SevenNet-l3i5 (machine-learned potential) predicts that hexagonal FeTe (P63/mmc) has a volume of the unit cell of 73.91 Å³ and a number of formula units Z of 2. DFT (LDA) gives monoclinic InPS$_{2}$Se$_{2}$ (C2) a volume of the unit cell of 293.4 Å³ and a number of formula units Z of 2. r2SCAN+rVV10 gives monoclinic InAl$_{4}$As$_{5}$ (Cc) a volume of the unit cell of 946.8 Å³ and a number of formula units Z of 4. DFT-r2SCAN predicts that tetragonal Ba$_{7}$Rh$_{2}$O$_{11}$ (I4/mmm) has a volume of the unit cell of 684.4 Å³ and a number of atoms in the cell of 40.